Q: What does PET-MAD-S 1.6 (machine-learned potential) give for AuCu3-type LaSn₃?
A: The unit-cell volume is 108.7 Å³ and the number of atoms in the cell is 4.

Task: estimate the r2SCAN result for K2Pd3Se4 (Fmmm).
Answer: unit-cell volume (Z = 4) 933.5 Å³ and volume per atom 25.93 Å³

Q: What does r²SCAN+rVV10 give for YZrTe3 (C2/m)?
A: The unit-cell volume (Z = 4) is 617.6 Å³.

Q: What does PBEsol give for YCu₂Lu (Fm-3m)?
A: The unit-cell volume (Z = 4) is 309.3 Å³.

Task: estimate the r²SCAN+rVV10 result for MgInSbTe (I212121).
Answer: unit-cell volume (16 atoms) 550.1 Å³

Task: estimate the r2SCAN result for Li₄Mn₃NbS₈ (R-3m).
Answer: unit-cell volume (hexagonal axes) 810.7 Å³ and number of atoms in the cell 48

Task: estimate the PBEsol result for W (Im-3m).
Answer: unit-cell volume 31.39 Å³ and number of atoms in the cell 2

Q: What does r²SCAN+rVV10 give for Tl₄Se₂S (Cmcm)?
A: The unit-cell volume is 843.9 Å³ and the number of atoms in the cell is 28.

Q: What does r2SCAN give for CaPd2Si2 (I4/mmm)?
A: The unit-cell volume is 173.9 Å³ and the number of atoms in the cell is 10.

Q: What does PET-OMat-S (machine-learned potential) give for TiPd3Au2 (Cmmm)?
A: The unit-cell volume is 192.2 Å³, the number of atoms in the cell is 12 and the volume per atom is 16.02 Å³.

Q: What does PBEsol give for wurtzite BN?
A: The unit-cell volume is 23.54 Å³, the number of formula units Z is 2 and the volume per atom is 5.885 Å³.

Task: estimate the r2SCAN result for Ba₄Zn₃Ga₅ (P-6m2).
Answer: unit-cell volume (12 atoms) 344.3 Å³